DFT results

Zn8La2Ca in Immm; r2SCAN meta-GGA; volume per atom 20.9 Å³/atom
C4H9NO2 in C2/c; r2SCAN+rVV10; E_hull 68 meV per atom; cohesive energy per atom 4.36 eV/atom; density 1.33 g/cc
MgPbSrH6 in P3m1, applied [0001]–[1-100] shear of +1.2%; HSE06+BSE; median photon energy of the optical transitions 4.115 eV
AmGa4BaO8 in Imm2; r2SCAN meta-GGA; volume per atom 14.7 Å³/atom